First-principles data

BeHF (I212121) / r2SCAN / lattice parameter b: 4.510 Å / length of lattice vector c: 6.799 Å / crystal density: 1.549 g cm⁻³ / ⟨dNN⟩: 1.474 Å / Be–neighbour distance averaged over the 4 closest atoms: 1.492 Å